Pt2LaBa [P4/mmm, #123]
functional: DFT (r2SCAN)
color coordinate L*: 75
CIELAB a*: 2
CIELAB b*: -1
CIELAB chroma: 3

Zn2CuIr [Pmmn, #59]
functional: DFT (r2SCAN)
color coordinate L*: 82
CIELAB a*: 1
CIELAB b*: 8
CIELAB chroma: 8

Au2NiSc [I-4m2, #119]
functional: DFT (r2SCAN)
color coordinate L*: 79
CIELAB a*: -1
CIELAB b*: 4
CIELAB chroma: 4

AlFe2CrC [P4/mmm, #123]
functional: DFT (r2SCAN)
color coordinate L*: 72
CIELAB a*: 4
CIELAB b*: 5
CIELAB chroma: 6